Computed values

Formula, Symmetry, System, Theory, Remark, Result
CoCu3In6, P3m1, "(11-20) face, 4.5 Å thick film", HSE06, doubtful, work function 4.2 eV
K2Pb2Ti2O7, P-3, -, r²SCAN shifted to the HSE06 gap, -, onset of direct absorption at 1 per μm 4.46 eV; calculated onset above band gap 0.37 eV; onset of direct absorption at 10 per μm 4.63 eV; direct absorption at 589 nm 0.00 per μm; efficiency of an ideal solar cell 0.5 μm thick by direct absorption 0.0 %
ZnScGaSeS2Te, P1, -, PBEsol, -, electron effective mass 0.88 m_e
YAuSnTe3, P21/m, -, r²SCAN+rVV10, -, energy above hull 74 meV/atom; cohesive energy 3.93 eV/atom; density 7.29 g/cm³; formation energy with spin-orbit coupling -0.725 eV/atom
ZrIn6, Fm-3m, -, HSE06, -, density of states within about 0.4 eV of the Fermi level 0.477 states/eV per atom
ZnCN2, R-3m, -, HSE06+BSE, -, refractive index at 589 nm with excitons 2.238
FeSbSe, P21/c, bromine replacing selenium, r²SCAN with HSE06 band edges, -, transition level above valence band (+1/0) 0.64 eV; transition level below conduction band (+1/0) 0.53 eV
Ti4CoCu, P4/mmm, -, r2SCAN, -, resistivity times mean free path along worst axis 36.0 ×10⁻¹⁶ Ω m²; spin polarisation of current 8 %
Zr4TiC4, I4/m, -, PET-OMAD-S (machine-learned potential), -, volume 14 Å³/atom
La2YAu2Zn2Si4, Immm, -, r2SCAN, -, formation energy -0.7 eV/atom
MnPdNi2, P4/mmm, -, r2SCAN, -, density of states within about 0.2 eV of the Fermi level 0.524 states/eV per atom; mean Fermi velocity 4.769 10⁵ m/s; spin polarisation near the Fermi level -40.56 %; largest spin moment on one atom 3.869 μB
Tl2SiS3, P-1, "lead replacing thallium, 2i site at (0.31, 0.26, 0.61)", r²SCAN+rVV10 with HSE06 band edges, -, zero phonon line (hole capture at charge 0) 2.18 eV; relaxation energy (hole capture at charge 0) 0.49 eV; mean phonon energy (hole capture at charge 0) 19 meV; lower bound on the Huang Rhys factor (hole capture at charge 0) 25.4; classical barrier to nonradiative capture (hole capture at charge 0) 1.47 eV; emission peak if radiative (hole capture at charge 0) 1.69 eV